Calculated properties

We ran DFT (r2SCAN) on YRh2GeSi [I4mm] and found that its average Y Bader charge is 1.77 e, its average Rh Bader charge is -0.93 e, its average Ge Bader charge is -0.32 e and its average Si Bader charge is 0.41 e.
We ran r2SCAN+rVV10 on AuInS2 [No. 49] and found that its average Au Bader charge is 0.13 e, its average In Bader charge is 1.33 e and its average S Bader charge is -0.73 e.
When K3HgBr5 [No. 140] is calculated with r2SCAN+rVV10, the average K Bader charge is 0.86 e, the average Hg Bader charge is 0.67 e and the average Br Bader charge is -0.65 e.
When YFe6Al6 [No. 71] is calculated with DFT (r2SCAN), the average Y Bader charge is 1.57 e, the average Fe Bader charge is -1.12 e and the average Al Bader charge is 0.86 e.
We ran r2SCAN+rVV10 on CsRb3H4 [I4/mmm] and found that its average Cs Bader charge is 0.74 e, its average Rb Bader charge is 0.78 e and its average H Bader charge is -0.77 e.
When K2Pt [Fm-3m] is calculated with DFT (r2SCAN), the average K Bader charge is 0.73 e and the average Pt Bader charge is -1.47 e.
When AgAu3Al2 [No. 12] is calculated with DFT (r2SCAN), the average Ag Bader charge is 0.01 e, the average Au Bader charge is -1.21 e and the average Al Bader charge is 1.81 e.
When RbNaMgBr4 [No. 11] is calculated with r2SCAN+rVV10, the average Rb Bader charge is 0.86 e, the average Na Bader charge is 0.89 e, the average Mg Bader charge is 1.68 e and the average Br Bader charge is -0.86 e.